Computed values

According to PET-OMat-S (machine-learned potential), CeMn3B2 [P6/mmm] has a lowest zone-centre optic mode frequency (negative when imaginary) of 121.0 cm⁻¹. At the PET-OMat-S (machine-learned potential) level, CuAuBi3 [P21/m] shows a lowest zone-centre optic mode frequency (negative when imaginary) of 30.17 cm⁻¹. At the rev-vdW-DF2 level, titanium tungsten silicide (TiWSi4) [#22] shows a DOS near EF (about ±0.2 eV) of 0.318 states/eV per atom. According to HSE06, K2TlPO4 [Imm2] (-0.75% biaxial strain in the (001) plane) (remark: doubtful) has an electron band mass of 1.02 m₀. At the r²SCAN level, KAu5 [P6/mmm] shows an interband contribution to ε2 at 0.5 eV of 44, an interband contribution to ε2 at 0.75 eV of 11, an interband contribution to ε2 at 1 eV of 6.1, an interband contribution to ε2 at 1.25 eV of 5.6, an interband contribution to ε2 at 1.5 eV of 6.3 and an interband contribution to ε2 at 2 eV of 8.0. At the r2SCAN+rVV10 level, barium magnesium zinc bromide (BaMgZn2Br8) [#147] shows a distance to the convex hull of 44 meV per atom, an atomisation energy per atom of 3.13 eV/atom and a density ρ of 4.53 g/cc. According to r²SCAN, palladium zinc phosphide (Pd5ZnP) [#123] has an ωp (E ∥ a) of 4.4 eV and a c-axis plasma frequency of 5.1 eV. At the HSE06 level, a KLaSSe(11-20) slab [#160] (10.8 Å thick film) shows a mean nearest-neighbor separation of 2.926 Å, an extent of the slab's atomic coordinates along the surface normal of 8.867 Å and a shortest interatomic distance of 2.740 Å. At the r2SCAN+rVV10 level, Na3Y2UTe6 [C2/m] shows a calculated minimum direct band gap of 0.47 eV and a calculated SOC-corrected band gap of 0.33 eV. At the r²SCAN level, Sc2AsTe [R3m] (remark: metallic, and in good metals electrons carry most of the heat) shows an electronic part of the thermal conductivity at 300 K derived from the electrical resistivity via the W–F law of 18 W/m-K, a Pugh's ratio B/G of 1.56, a longitudinal sound velocity of 5.24 km s⁻¹, a shear wave velocity of 3.08 km s⁻¹, a vm of 3.41 km s⁻¹, a Debye temperature (ΘD) of 357 K and a theoretical minimum κL of 0.78 W/m-K. According to MS-PBEl, gallium at the aluminum position (Ga_Al) in intermetallic V2Ir3Al [#123] (site fraction 1/4) has a DOS near EF (about ±0.4 eV) of 0.745 states/eV per atom. At the HSE06 level, an intermetallic YCoSn(100) slab [#62] (7.2 Å thick film) (remark: doubtful) shows a calculated direct gap Eg,dir of 0.410 eV. At the r²SCAN level, Na4Cd3MoO8 [R-3m] shows a shortest Mo–O distance of 1.95 Å, a shortest Cd–O distance of 2.20 Å and a shortest Na–O distance of 2.33 Å. At the r²SCAN level, intermetallic V12Co3Ni [#47] shows an interband contribution to ε2 at 3 eV of 18 and an interband contribution to ε2 at 5 eV of 10. According to r²SCAN, hafnium aluminum carbide (HfAl4C4) [#164] has a G-modulus of 135 GPa, an E-modulus of 327 GPa, a Poisson's ratio ν of 0.21, a density ρ of 5.29 g/cc, a bulk modulus of elasticity of 188 GPa and a universal elastic anisotropy (AU) of 0.10. At the r²SCAN level, Sc5SiS4 [#87] shows a G-modulus of 63 GPa and an E-modulus of 156 GPa.